First-principles data

In experiments on SiC (α, wurtzite type), the static permittivity is 10.2 (at 1 MHz). r²SCAN gives silicon carbide (P3m1, no. 156) an orientationally averaged static dielectric constant ε(0) of 9.9, a mean energy ⟨ħω⟩ of the polar phonon modes of 121 meV and a mean phonon frequency of 75 meV.
r²SCAN gives Ba<sub>3</sub>BO<sub>3</sub>As (P6<sub>3</sub>/mmc, no. 194) an orientationally averaged static dielectric constant ε(0) of 14.2, a mean energy ⟨ħω⟩ of the polar phonon modes of 32 meV and a mean phonon frequency of 39 meV.